{"formula": "monoclinic K2Tm(CO3)(PO4)", "sg": "P2_1/m", "xc": "r2SCAN", "electron density-of-states effective mass [m₀]": 0.59, "Nc at room temperature [cm^-3]": 1.1e+19, "energy difference between the first and second conduction bands [eV]": 1.17}